First-principles data

With r²SCAN, we obtain for tetragonal O6 Sc1 Ta1 Ti1 (P4$_2$nm) a NLO coefficient d$_{powder}$ of 2.80 pm/V, a maximum second-order NLO coefficient d for co-polarized fundamental and SH waves of 3.15 pm/V and a Miller's ratio of 0.031 pm/V.

With r²SCAN, we obtain for monoclinic Ga2 S2 Se2 Zn1 (C2) a NLO coefficient d$_{powder}$ of 20.5 pm/V, a maximum second-order NLO coefficient d for co-polarized fundamental and SH waves of 28.7 pm/V and a Miller's ratio of 0.154 pm/V.

With r²SCAN, we obtain for orthorhombic Al1 O6 Y3 (Cmc2$_1$) a NLO coefficient d$_{powder}$ of 0.63 pm/V, a maximum second-order NLO coefficient d for co-polarized fundamental and SH waves of 1.13 pm/V and a Miller's ratio of 0.033 pm/V.

Calculations on orthorhombic barium indium oxide (Ba$_2$In$_2$O$_5$) (Ima2) with r²SCAN yield a NLO coefficient d$_{powder}$ of 1.56 pm/V, a maximum second-order NLO coefficient d for co-polarized fundamental and SH waves of 2.61 pm/V and a Miller's ratio of 0.049 pm/V.